formula; symmetry; system; functional; remark; result
orthorhombic Zn2InTaN4; Pmn2_1; p-type carriers; r2SCAN with spin–orbit coupling; -; "highest power factor over relaxation time (300 K) 8.5 ×10¹⁰ W/(m K² s); highest power factor over relaxation time (600 K) 17 ×10¹⁰ W/(m K² s); highest power factor over relaxation time (900 K) 23 ×10¹⁰ W/(m K² s)"
Ca4Sb2S; I-42d; holes; HSE06 with spin–orbit coupling; -; highest power factor over relaxation time (with a coefficient of at least 100 microvolt per K, 300 K) 2.6 ×10¹⁰ W/(m K² s)
tetragonal BaYSe2F; P4/mmm; negative charge carriers (e⁻); HSE06 with spin–orbit coupling; -; "highest power factor over relaxation time (with a coefficient of at least 100 microvolt per K, 600 K) 9.9 ×10¹⁰ W/(m K² s); highest power factor over relaxation time (with a coefficient of at least 100 microvolt per K, 900 K) 22 ×10¹⁰ W/(m K² s)"
Mg5CdS6; C2/m; holes; HSE06 with spin–orbit coupling; -; highest power factor over relaxation time (with a coefficient of at least 100 microvolt per K, 300 K) 25 ×10¹⁰ W/(m K² s)
CaInNbO5; C2/c; holes; r2SCAN with spin–orbit coupling; -; "highest power factor over relaxation time (300 K) 13 ×10¹⁰ W/(m K² s); highest power factor over relaxation time (600 K) 19 ×10¹⁰ W/(m K² s); highest power factor over relaxation time (900 K) 21 ×10¹⁰ W/(m K² s)"
tetragonal ordered BeGe0.5Si0.5As2; I-4; negative charge carriers (e⁻); HSE06 with spin–orbit coupling; -; "highest power factor over relaxation time (with a coefficient of at least 100 microvolt per K, 300 K) 2.2 ×10¹⁰ W/(m K² s); highest power factor over relaxation time (with a coefficient of at least 100 microvolt per K, 600 K) 6.9 ×10¹⁰ W/(m K² s)"
Ba5P4; Cmce; holes; r2SCAN with spin–orbit coupling; The undoped crystal's own electrons and holes change the coefficient by 10 μV/K or more up to 10¹⁸ per cm³ at 900 K, and the second set's often at heavier doping and lower temperature too. Those values hang on the gap, and on giving electrons and holes the same relaxation time. r2SCAN usually makes a gap too narrow. HSE06 gives these bands a gap of 1.52 eV; highest power factor over relaxation time (with a coefficient of at least 100 microvolt per K, 300 K) 8.8 ×10¹⁰ W/(m K² s)
monoclinic Cu2HgGeSe3S; Cm; p-type carriers; r2SCAN with spin–orbit coupling; The undoped crystal's own electrons and holes change the coefficient by 10 μV/K or more up to 10¹⁹ per cm³ at 300 K, up to 10²⁰ at 600 K and up to 10²⁰ at 900 K, and the second set's often at heavier doping and lower temperature too. Those values, of which some even have their sign reversed, hang on the gap, and on giving electrons and holes the same relaxation time. r2SCAN usually makes a gap too narrow. HSE06 gives these bands a gap of 0.58 eV; highest power factor over relaxation time (with a coefficient of at least 100 microvolt per K, 300 K) 13 ×10¹⁰ W/(m K² s)
orthorhombic Zn7P10; Fdd2; negative charge carriers (e⁻); HSE06 with spin–orbit coupling; -; "highest power factor over relaxation time (300 K) 9.2 ×10¹⁰ W/(m K² s); highest power factor over relaxation time (600 K) 18 ×10¹⁰ W/(m K² s)"
stannite Cu2ZnSiTe4; -; negative charge carriers (e⁻); HSE06 with spin–orbit coupling; -; "highest power factor over relaxation time (with a coefficient of at least 100 microvolt per K, 300 K) 4.5 ×10¹⁰ W/(m K² s); highest power factor over relaxation time (with a coefficient of at least 100 microvolt per K, 600 K) 14 ×10¹⁰ W/(m K² s); highest power factor over relaxation time (with a coefficient of at least 100 microvolt per K, 900 K) 27 ×10¹⁰ W/(m K² s)"
monoclinic LiGaCl4; P2_1/c; negative charge carriers (e⁻); HSE06 with spin–orbit coupling; -; "highest power factor over relaxation time (300 K) 3.2 ×10¹⁰ W/(m K² s); highest power factor over relaxation time (600 K) 8.1 ×10¹⁰ W/(m K² s); highest power factor over relaxation time (900 K) 13 ×10¹⁰ W/(m K² s)"
trigonal RbSc(SO4)2; P-3m1; p-type carriers; r2SCAN with spin–orbit coupling; -; "highest power factor over relaxation time (300 K) 23 ×10¹⁰ W/(m K² s); highest power factor over relaxation time (600 K) 25 ×10¹⁰ W/(m K² s); highest power factor over relaxation time (900 K) 24 ×10¹⁰ W/(m K² s)"
orthorhombic RbAuO2; Cmcm; p-type carriers; HSE06 with spin–orbit coupling; -; "highest power factor over relaxation time (300 K) 21 ×10¹⁰ W/(m K² s); highest power factor over relaxation time (600 K) 41 ×10¹⁰ W/(m K² s); highest power factor over relaxation time (900 K) 53 ×10¹⁰ W/(m K² s)"
monoclinic HfS2; P2_1/m; p-type carriers; r2SCAN with spin–orbit coupling; -; "highest power factor over relaxation time (300 K) 16 ×10¹⁰ W/(m K² s); highest power factor over relaxation time (600 K) 43 ×10¹⁰ W/(m K² s); highest power factor over relaxation time (900 K) 67 ×10¹⁰ W/(m K² s)"
monoclinic Cu2ZnSiTeSe3; Cm; negative charge carriers (e⁻); HSE06 with spin–orbit coupling; -; "highest power factor over relaxation time (300 K) 3.4 ×10¹⁰ W/(m K² s); highest power factor over relaxation time (600 K) 13 ×10¹⁰ W/(m K² s); highest power factor over relaxation time (900 K) 27 ×10¹⁰ W/(m K² s)"
monoclinic Au3SnP7; P2_1/m; negative charge carriers (e⁻); r2SCAN with spin–orbit coupling; The undoped crystal's own electrons and holes change the coefficient by 10 μV/K or more up to 10¹⁸ per cm³ at 300 K, up to 10¹⁹ at 600 K and up to 10²⁰ at 900 K, and the second set's often at heavier doping and lower temperature too. Those values hang on the gap, and on giving electrons and holes the same relaxation time. r2SCAN usually makes a gap too narrow. HSE06 gives these bands a gap of 0.47 eV; "highest power factor over relaxation time (300 K) 5.5 ×10¹⁰ W/(m K² s); highest power factor over relaxation time (600 K) 16 ×10¹⁰ W/(m K² s); highest power factor over relaxation time (900 K) 28 ×10¹⁰ W/(m K² s)"
Y2GeO4(CO3); P-1; holes; r2SCAN with spin–orbit coupling; The holes are so heavy that they may hop rather than move in bands, which the calculation assumes; "highest power factor over relaxation time (300 K) 7.3 ×10¹⁰ W/(m K² s); highest power factor over relaxation time (600 K) 5.9 ×10¹⁰ W/(m K² s); highest power factor over relaxation time (900 K) 4.9 ×10¹⁰ W/(m K² s)"
luzonite-type In0.25Ga0.75P; -; p-type carriers; HSE06 with spin–orbit coupling; -; "highest power factor over relaxation time (300 K) 14 ×10¹⁰ W/(m K² s); highest power factor over relaxation time (600 K) 43 ×10¹⁰ W/(m K² s); highest power factor over relaxation time (900 K) 78 ×10¹⁰ W/(m K² s)"
monoclinic Sr2Nb2O7; C2/m; negative charge carriers (e⁻); HSE06 with spin–orbit coupling; -; "highest power factor over relaxation time (300 K) 20 ×10¹⁰ W/(m K² s); highest power factor over relaxation time (600 K) 21 ×10¹⁰ W/(m K² s); highest power factor over relaxation time (900 K) 19 ×10¹⁰ W/(m K² s)"
orthorhombic SrIn2Se2S2; Cccm; negative charge carriers (e⁻); r2SCAN with spin–orbit coupling; -; "highest power factor over relaxation time (300 K) 12 ×10¹⁰ W/(m K² s); highest power factor over relaxation time (600 K) 28 ×10¹⁰ W/(m K² s); highest power factor over relaxation time (900 K) 42 ×10¹⁰ W/(m K² s)"
tetragonal LaBiO4; I4_1/a; negative charge carriers (e⁻); r2SCAN with spin–orbit coupling; -; "highest power factor over relaxation time (300 K) 2.7 ×10¹⁰ W/(m K² s); highest power factor over relaxation time (600 K) 7.3 ×10¹⁰ W/(m K² s); highest power factor over relaxation time (900 K) 13 ×10¹⁰ W/(m K² s)"
BiIrS; P213; holes; HSE06 with spin–orbit coupling; -; "highest power factor over relaxation time (300 K) 15 ×10¹⁰ W/(m K² s); highest power factor over relaxation time (600 K) 38 ×10¹⁰ W/(m K² s); highest power factor over relaxation time (900 K) 55 ×10¹⁰ W/(m K² s)"
rhombohedral HgGa4As4Se; R3m; p-type carriers; HSE06 with spin–orbit coupling; -; highest power factor over relaxation time (with a coefficient of at least 100 microvolt per K, 300 K) 3.2 ×10¹⁰ W/(m K² s)
tetragonal BaZrO3; I4/mcm; negative charge carriers (e⁻); HSE06 with spin–orbit coupling; -; "highest power factor over relaxation time (300 K) 12 ×10¹⁰ W/(m K² s); highest power factor over relaxation time (600 K) 39 ×10¹⁰ W/(m K² s); highest power factor over relaxation time (900 K) 75 ×10¹⁰ W/(m K² s)"
triclinic Sr2Sc2(B2O5)(BO3)2; P-1; p-type carriers; HSE06 with spin–orbit coupling; -; "highest power factor over relaxation time (300 K) 6.8 ×10¹⁰ W/(m K² s); highest power factor over relaxation time (600 K) 9.7 ×10¹⁰ W/(m K² s); highest power factor over relaxation time (900 K) 11 ×10¹⁰ W/(m K² s)"
defect zinc blende Si3P4; -; negative charge carriers (e⁻); HSE06 with spin–orbit coupling; -; highest power factor over relaxation time (with a coefficient of at least 100 microvolt per K, 600 K) 26 ×10¹⁰ W/(m K² s)
AlTaS4; P2/m; holes; HSE06 with spin–orbit coupling; -; "highest power factor over relaxation time (300 K) 11 ×10¹⁰ W/(m K² s); highest power factor over relaxation time (600 K) 38 ×10¹⁰ W/(m K² s); highest power factor over relaxation time (900 K) 69 ×10¹⁰ W/(m K² s)"
trigonal BaGa2H2; P-3m1; p-type carriers; HSE06 with spin–orbit coupling; -; "highest power factor over relaxation time (300 K) 2.5 ×10¹⁰ W/(m K² s); highest power factor over relaxation time (600 K) 7.9 ×10¹⁰ W/(m K² s); highest power factor over relaxation time (900 K) 17 ×10¹⁰ W/(m K² s)"
orthorhombic ordered Sr0.5Ca0.5ZrO3; Cmmm; negative charge carriers (e⁻); HSE06 with spin–orbit coupling; -; "highest power factor over relaxation time (300 K) 8.1 ×10¹⁰ W/(m K² s); highest power factor over relaxation time (600 K) 23 ×10¹⁰ W/(m K² s); highest power factor over relaxation time (900 K) 44 ×10¹⁰ W/(m K² s)"
ZnTe; F-43m; holes; HSE06 with spin–orbit coupling; -; "highest power factor over relaxation time (300 K) 5.6 ×10¹⁰ W/(m K² s); highest power factor over relaxation time (600 K) 16 ×10¹⁰ W/(m K² s); highest power factor over relaxation time (900 K) 31 ×10¹⁰ W/(m K² s)"
cubic Mg6TiO8; Fm-3m; negative charge carriers (e⁻); HSE06 with spin–orbit coupling; -; "highest power factor over relaxation time (300 K) 27 ×10¹⁰ W/(m K² s); highest power factor over relaxation time (600 K) 31 ×10¹⁰ W/(m K² s); highest power factor over relaxation time (900 K) 29 ×10¹⁰ W/(m K² s)"
monoclinic YSe2; P2_1/c; negative charge carriers (e⁻); r2SCAN with spin–orbit coupling; The undoped crystal's own electrons and holes change the coefficient by 10 μV/K or more up to 10¹⁸ per cm³ at 300 K, up to 10¹⁹ at 600 K and up to 10²⁰ at 900 K, and the second set's often at heavier doping and lower temperature too. Those values, of which some even have their sign reversed, hang on the gap, and on giving electrons and holes the same relaxation time. r2SCAN usually makes a gap too narrow. HSE06 gives these bands a gap of 0.54 eV; "highest power factor over relaxation time (with a coefficient of at least 100 microvolt per K, 300 K) 2.9 ×10¹⁰ W/(m K² s); highest power factor over relaxation time (with a coefficient of at least 100 microvolt per K, 600 K) 6.9 ×10¹⁰ W/(m K² s); highest power factor over relaxation time (with a coefficient of at least 100 microvolt per K, 900 K) 31 ×10¹⁰ W/(m K² s)"